DFT results

Crystal  Symmetry  Method  Remark  Result  measured
zircon-type scandium phosphate  I41/amd  r2SCAN  -  mass density 3.693 g/cm³; avg. NN distance r_NN 1.641 Å; lattice constant a 6.591 Å; c 5.793 Å; mean Sc-site bond distance (CN = 8) 2.209 Å  density = 3.7 g/cm³ (tetragonal), a = 6.574, c = 5.791 Å (zircon)
ZnAl8As6Se4  C222  r2SCAN+rVV10  -  mass density 3.96 g/cm³; signed distance to the hull of all other phases (positive above) 9 meV/atom; E_coh per atom 3.94 eV atom⁻¹  -
NiPtSi2  Pmc21  r2SCAN  -  mass density 9.54 g/cm³; signed distance to the hull of all other phases (positive above) 8 meV/atom; density of states at the Fermi level 0.22 per eV per atom  -
Sc5Zn2Sb  Cmcm  r2SCAN  -  mass density 4.59 g/cm³; signed distance to the hull of all other phases (positive above) 54 meV/atom; E_coh per atom 3.70 eV atom⁻¹; density of states at the Fermi level 0.73 per eV per atom  -
Cu2Mo2Te5  P-3m1  r2SCAN+rVV10  -  mass density 7.40 g/cm³; signed distance to the hull of all other phases (positive above) 147 meV/atom; E_coh per atom 3.72 eV atom⁻¹  -
Ba8Sb2Se5  I4/mmm  HSE06+D3  -  mass density 4.85 g/cm³; signed distance to the hull of all other phases (positive above) 152 meV/atom  -
amorphous Co87Ta13  -  r2SCAN  a learned potential made the glass  ρ 10.543 g/cm³; average number of nearest neighbors per atom 12.485; bond length averaged over all bonds 2.556 Å; formation energy per atom 0.075 eV atom⁻¹  -
Ti2TaC  C2/m  r2SCAN  -  mass density 8.27 g/cm³; signed distance to the hull of all other phases (positive above) 45 meV/atom; E_coh per atom 6.76 eV atom⁻¹; density of states at the Fermi level 0.83 per eV per atom  -
CoPdGa  Pnma  r2SCAN  -  mass density 9.63 g/cm³; signed distance to the hull of all other phases (positive above) 180 meV/atom; E_coh per atom 4.15 eV atom⁻¹; density of states at the Fermi level 0.37 per eV per atom  -
Ca2ScIrO6  P21/c  r2SCAN  -  mass density 5.78 g/cm³  -
KLaSn2O6  Imm2  HSE06  -  mass density 6.408 g/cm³; avg. NN distance r_NN 2.140 Å; lattice constant a 5.733 Å; b-axis length 8.042 Å; c 5.749 Å; mean Sn-site bond distance (CN = 6) 2.061 Å  -
Ru8Ag  I4/mmm  PBEsol  -  mass density 11.96 g/cm³; avg. NN distance r_NN 2.571 Å; lattice constant a 9.675 Å; c 2.719 Å; mean Ru-site bond distance (CN = 10) 2.660 Å  -